First-principles data

GGA-PBE run on CrTbO3 [Pnma] finished: unit cell volume = 223.4 Å³, number of formula units Z = 4, volume per atom = 11.17 Å³